Calculations on ScTiNi₂Pt₄ (I4/mmm, No. 139) with r²SCAN yield a net moment of 0.50 μB/formula unit. Calculations on Mn₂PCl (P3m1, No. 156) with rVV10 yield a net moment of 0.26 μB/formula unit. With r²SCAN, we obtain for SrCdB₈O₁₄ (Pm, No. 6) a net moment of 0.00 μB/formula unit. With r²SCAN, we obtain for TiNbC (P3m1, No. 156) (remark: the magnetic order is undecided) a net moment of 0.68 μB/formula unit. Calculations on Ir₃PtGe₄ (Pm, No. 6) with r²SCAN yield a net moment of 0.00 μB/formula unit. Calculations on Ca7CuZn8O16 (P1) with r2SCANh (remark: the magnetic order is undecided) yield a net moment of 1.00 μB/formula unit. With r2SCAN+U, we obtain for ThU₄O₁₀ (C2, No. 5) a net moment of 8.00 μB/formula unit. With r²SCAN, we obtain for CaCdGe (P-62m) a net moment of 0.00 μB/formula unit. Calculations on ScGaN₂ (P3m1, No. 156) with r²SCAN yield a net moment of 0.00 μB/formula unit. With r²SCAN, we obtain for NaMg₄ (P2₁/m, No. 11) a net moment of 0.00 μB/formula unit. With r2SCAN+U, we obtain for Rb₂LiCoF₆ (Fm-3m, No. 225) a net moment of 0.00 μB/formula unit. Calculations on MgNi2Ge2 (Cmcm) with r²SCAN yield a net moment of 0.00 μB/formula unit. Calculations on TaNbCo₄ (P-3m1, No. 164) with HISS (remark: another spin order may be lower) yield a net moment of 9.42 μB/formula unit. With r²SCAN, we obtain for Ru₅Co₃PtNi (P4mm, No. 99) (remark: another spin order may be lower) a net moment of 5.36 μB/formula unit. Calculations on NbMoC (P4/nmm) with r²SCAN yield a net moment of 0.00 μB/formula unit. With r²SCAN, we obtain for Ti₂CdN (P6₃/mmc, No. 194) a net moment of 0.00 μB/formula unit. Calculations on NiZn₁₅Sn₁₆Sb₁₆As₁₆ (P1, No. 1) with r2SCAN+rVV10 yield a net moment of 0.00 μB/formula unit. Calculations on TiMn2Al5 (P4/mmm) with r²SCAN yield a net moment of 6.19 μB/formula unit. Calculations on CaMg4PdAl (Cmcm) with r²SCAN yield a net moment of 0.00 μB/formula unit. Calculations on Zr3AsSe3 (Cm) with r²SCAN yield a net moment of 0.00 μB/formula unit. With r²SCAN, we obtain for Sr2VReO6 (I4/mmm) a net moment of 0.00 μB/formula unit. Calculations on MnRu₂Co (Imm2, No. 44) with optB88-vdW (remark: another spin order may be lower) yield a net moment of 4.36 μB/formula unit. With r2SCAN+rVV10, we obtain for Sr3CaS4 (Cmmm) a net moment of 0.00 μB/formula unit. With r²SCAN, we obtain for CoAl2 (Fm-3m) a net moment of 0.00 μB/formula unit. Calculations on Re₃As₇ (Im-3m, No. 229) with r²SCAN yield a net moment of 0.00 μB/formula unit. Calculations on BeAs₂O₆ (I-42m, No. 121) with r²SCAN yield a net moment of 0.00 μB/formula unit. Calculations on Mg₁₈Zn₁₈TeSe₁₇S₁₈ (P3m1, No. 156) with r2SCANh yield a net moment of 0.00 μB/formula unit. With r²SCAN, we obtain for SiP₂O₇ (P6₃/m, No. 176) a net moment of 0.00 μB/formula unit. Calculations on U2Co3Si (P63/mmc) with GGA-PBEsol yield a net moment of 0.25 μB/formula unit. With r²SCAN, we obtain for Ca2NiGa (R3m) a net moment of 0.00 μB/formula unit. With r2SCAN+rVV10, we obtain for Ba₇Ta₆O₂₁ (R-3m, No. 166) a net moment of 0.00 μB/formula unit. Calculations on Mg₄NiTe₄ (P-43m, No. 215) with r2SCAN+rVV10 yield a net moment of 0.00 μB/formula unit.